First-principles data

[r2SCAN+U+rVV10] Cr2AmF12 [P-1]: m_e* (9° from [100]) = 48 m_0
[r2SCAN+rVV10] LiTlOsCl6 [P-31c]: conduction-band effective mass parallel to the ab plane = 49 m_0
[r2SCAN+rVV10] AgAlP2Se6 [C2]: effective electron mass at 3° to the ab-plane normal = 0.68 m_0, effective mass of electrons in the plane perpendicular to that direction = 0.21 m_0
[DFT (r2SCAN)] Tl2Ag2HgF6 [C2/m]: m_n* at 5° to the bc-plane normal = 0.66 m_0, electron effective mass along the b axis = 0.90 m_0, conduction-band effective mass at 5° from the c axis = 1.7 m_0
[DFT (r2SCAN)] K2ThMo3O12 [C2/c]: electron m* (∥ c) = 2.4 m_0, m_e* (⊥ bc) = 38 m_0
[DFT (r2SCAN)] Ca4ZrN4 [P-1]: m_e* at 6° from [1−10] = 0.39 m_0, m_e* at 10° from [111] = 0.45 m_0, m_e* at 8° from [11−1] = 0.64 m_0
[r2SCAN+rVV10] C22H40N10O8 [P-1]: conduction-band effective mass at 8° from the c axis = 5.9 m_0, m_e* (7° from [100]) = 11 m_0, electron effective mass at 4° from the normal to the ac plane = 22 m_0
[DFT (r2SCAN)] Bi2TeO6 [P21/c]: effective electron mass at 2° to the ab-plane normal = 0.87 m_0, electron effective mass along the b axis = 1.2 m_0, m_e* (2° from [100]) = 3.5 m_0
[r2SCAN+rVV10] Ga2UBr8 [C2/m]: effective electron mass at 16° to the ab-plane normal = 4.8 m_0, electron effective mass along the b axis = 14 m_0, m_e* (16° from [100]) = 29 m_0
[r2SCAN+rVV10] C17H12FNO3 [P21]: conduction-band effective mass at 5° from the c axis = 4.4 m_0, m_n* at 5° to the bc-plane normal = 11 m_0, electron effective mass along the b axis = 30 m_0